Simulation summary

At the r2SCAN+rVV10 level, the (001) surface of Cs2GeSe3 (space group C2/m) (ending in half a plane of Se over CsGe) shows a surface energy of 0.37 J/m2.
According to r2SCAN, GaHf4N3(10-12) surface (space group #194) has a surface energy of 2.17 J/m2.
According to r2SCAN, half-Heusler NiZnSb(110) surface (terminated by half a layer of NiZnSb over NiZnSb) has a surface energy of 1.09 J/m2.
At the r2SCAN level, cadmium tin phosphide chalcopyrite(116) surface shows a surface energy of 0.74 J/m2.
At the r2SCAN level, a (213) slab of Ag6SiO4(SO4) (space group #141) shows a surface energy of 0.62 J/m2.
According to r2SCAN, TaNb2Mo3(10-10) surface (space group #164) has a surface energy of 3.04 J/m2.
At the r2SCAN level, Ba15AgW7ReO40(20-1) surface (space group #8) shows a surface energy of 0.57 J/m2.
At the r2SCAN level, the (100) surface of NdPaC2 (space group P2/m) shows a surface energy of 1.23 J/m2.
According to MACE-MPA-0+D3(BJ) (machine-learned potential), the (10-10) surface of Al3As2Sb (space group P63mc) (3.6 Å film) has a surface energy of 0.71 J/m2.
At the PBEsol level, LaHg2(11-20) surface (space group #191) (10.0 Å thick) shows a surface energy of 0.99 J/m2.
At the r2SCAN+rVV10 level, antimony selenide(100) surface (space group #12) (terminated by Se over Sb) shows a surface energy of 0.20 J/m2.
According to r2SCAN, Zn2GeSiN4(101) surface (space group #82) (remark: may be polar) has a surface energy of 2.65 J/m2.